DFT results

PaYRa2O6 (R-3) / DFT (r2SCAN) / magnetization M 0.00 μ_B/atom
InTlSe2 (I4/mcm) / DFT (r2SCAN) / high-frequency dielectric constant ε_∞ (r2SCAN) 8.84
Sc2Mo (I4/mmm) / DFT (r2SCAN) / theoretical electronic band gap 0.00 eV
Cu2CaSrO4 (I4/mmm) / vdW-DF-cx / ΔE_f -1.87 eV/atom